First-principles data

| crystal | space group | theory | result |
|---|---|---|---|
| Cs3NaAu4 | Pm-3m, #221 | r2SCAN | volume of the unit cell 350.4 Å³; number of formula units Z 1; volume per atom 43.80 Å³ |
| SrPbO2 | P2_1/m, #11 | r²SCAN+rVV10 | volume of the unit cell 139.2 Å³; number of formula units Z 2 |
| AgCo4Ni3 | C2/m, #12 | r2SCAN | conventional cell volume 184.4 Å³; number of atoms in the cell 16 |
| Sn3Cd3STe5 | Cm, #8 | r2SCAN | cell volume 707.2 Å³; number of atoms in the cell 24 |